| Formula | Space group | Theory | Remark | Result |
|---|---|---|---|---|
| WTiC | No. 33 | PBE | - | cell volume (12 atoms) 151.5 Å³ |
| SrO | P63/mmc | r2SCAN | - | conventional cell volume 81.24 Å³; number of atoms in the cell 4; volume per atom 20.31 Å³ |
| NbTeF2 | No. 12 | r2SCAN+rVV10 | - | conventional cell volume (Z = 4) 297.4 Å³; volume per atom 18.59 Å³ |
| In3Li5O4 | C2/m | PBE | - | volume of the unit cell 339.8 Å³; number of atoms in the cell 24 |
| MgZrCd | No. 129 | PET-MAD-S 1.6 (machine-learned potential) | doubtful: it relaxed to a cell whose proportions differ from the given one's by over 8% | conventional cell volume (Z = 2) 130.7 Å³ |
| In2SnSTe2 | P3m1 | PET-MAD-S 1.6 (machine-learned potential) | - | unit cell volume 171.8 Å³; number of atoms in the cell 6 |
| hafnium orthosilicate | No. 141 | r2SCAN | - | unit cell volume (Z = 4) 258.7 Å³ |
| Ga3AlN3Sb | P3m1 | SG4 | - | volume of the conventional unit cell (8 atoms) 116.8 Å³ |
| V2Cd2C | No. 164 | r2SCAN | - | unit cell volume (Z = 2) 145.9 Å³ |
| Zn2BeSi2O7 | No. 113 | r2SCAN | - | unit-cell volume 251.3 Å³; number of atoms in the cell 24; volume per atom 10.47 Å³ |
| Nd2Pt3P | No. 69 | r2SCAN | - | volume of the conventional unit cell 1019 Å³; number of formula units Z 8; volume per atom 21.22 Å³ |
| GdY3Fe4O12 | No. 6 | PBE+U | - | unit-cell volume (20 atoms) 232.4 Å³ |
| LaNi2GeSb | No. 129 | r2SCAN | - | unit cell volume 185.6 Å³; number of atoms in the cell 10 |
| TaNbMoP3 | No. 146 | TM | - | unit-cell volume (hexagonal axes) 272.1 Å³; number of atoms in the cell 18 |
| Mn6Ga2SnSi3 | Cmmm | PBEsol | - | unit cell volume (24 atoms) 297.0 Å³ |
| Hf2CuBeAl2 | No. 12 | r2SCAN | - | unit cell volume (12 atoms) 185.3 Å³ |
| diamond-cubic germanium | - | GFN1-xTB (tight binding) | - | volume of the unit cell (8 atoms) 195.1 Å³; volume per atom 24.39 Å³ |
| CsMnF6 | No. 205 | r2SCAN+U | - | unit cell volume 554.9 Å³; number of formula units Z 4; volume per atom 17.34 Å³ |
| Ba2Na2CS | P-6m2 | PBEsol | - | cell volume V (6 atoms) 147.4 Å³ |
| TiPd3Al2 | No. 123 | r2SCAN | - | cell volume (6 atoms) 88.08 Å³ |
| V4As2CN | No. 164 | PET-OMAD-S (machine-learned potential) | - | unit cell volume (Z = 1) 91.74 Å³; volume per atom 11.47 Å³ |
| MoTaNbAl9 | Fmm2 | MACE-MPA-0 (machine-learned potential) | - | unit cell volume (Z = 4) 727.5 Å³; volume per atom 15.16 Å³ |
| CsRbAgInBr6 | F-43m | PBEsol | - | unit cell volume (Z = 4) 1290 Å³ |
| In2GaAlAs4 | No. 82 | PET-OMAD-S (machine-learned potential) | - | cell volume 405.8 Å³; number of formula units Z 2 |